Within HSE06+D3(BJ), Si5GeP6 [Cm, No. 8] is found to have a unit cell volume of 466.2 Å³ and a number of formula units Z of 2.